Task: estimate the DFT (r2SCAN) result for SrPr2Si2S8 (Cc).
Answer: mass density 3.54 g/cc and E_hull (compound itself excluded from the hull) -18 meV/atom

Q: What does r2SCAN+U, scaled to measurement give for MgS5Br4 (P1)?
A: The Mn²⁺ luminescence energy from r2SCAN+U is 2.46 eV.

Task: estimate the r2SCAN+U result for BaUCl6 (R-3).
Answer: minimum uranium–chlorine bond distance d_min 2.64 Å and minimum barium–chlorine bond distance d_min 3.09 Å

Task: estimate the DFT (r2SCAN) result for calcium orthotellurate (R3).
Answer: B0 113 GPa

Q: What does r2SCAN+rVV10 give for BaCeCuSe3 (Cmcm)?
A: The Cu quadrupolar coupling magnitude is 7.95 MHz and the frequency of the uppermost Cu NQR line is 4.01 MHz.

Task: estimate the DFT (r2SCAN) result for La3Sn7 (Cmmm).
Answer: nearest-neighbour Sn–Sn distance 2.99 Å and minimum lanthanum–tin bond distance d_min 3.28 Å

Task: estimate the r2SCAN+rVV10 with HSE06 band edges result for the point defect Li_i in bismuth oxyiodate (Pca21) (remark: further charges may be stable).
Answer: number of unpaired electrons in the +1 charge state 0.00 and number of unpaired electrons in the 0 charge state 1

Task: estimate the Boltzmann equation in PET-MAD, on a structure that the potential relaxed and DFT didn't result for KMgGaAl2P4 (R3m) (temperature: 300).
Answer: average lattice thermal conductivity at room temperature from the Boltzmann transport equation with a machine-learned potential 8.44 W m-1 K-1, maximum directional lattice thermal conductivity κ_lat at room temperature (BTE with MLIP force constants) 11.27 W m-1 K-1, lattice thermal conductivity along the least conductive direction at room temperature (BTE, machine-learned potential) 2.79 W m-1 K-1, ratio of κL along the most conductive direction to that along the least conductive at room temperature (Boltzmann transport, ML interatomic potential) 4.04, isotropic average of κl at room temperature in the absence of isotopic disorder (MLFF-based Boltzmann transport calculation) 8.57 W m-1 K-1 and average fractional linewidth Γ/ω at room temperature from the phonon BTE with an ML potential 1.03 %

Task: estimate the r2SCAN+rVV10 result for La6SbP2Se3 (001) (C2/m) (outermost layer Sb, subsurface La).
Answer: electron work function 4.49 eV

Q: What does DFT (r2SCAN) give for CdZnGe2P4 (I-4) (remark: signs depend on the cell's orientation)?
A: The r63 (ionic) is 0.43 pm/V, the r41 (ionic) is 0.38 pm/V, the r13 (ionic) is 0.02 pm/V and the r51 (ionic) is 0.02 pm/V.

Task: estimate the DFT (PBEsol) result for FeNi2Sb (Fm-3m) (remark: not the ground state).
Answer: electronic DOS in a window of about ±0.2 eV centered on the Fermi energy 1.162 states/eV per atom, average Fermi velocity 2.504 10⁵ m/s, spin polarization near the Fermi level -62.10 %, elastic constant C11 163.6 GPa, elastic constant C12 169.3 GPa and elastic constant C44 73.18 GPa

Q: What does DFT (r2SCAN) give for CrVO4-type InPO4 (Cmcm)?
A: The formation enthalpy is -2.25 eV per atom.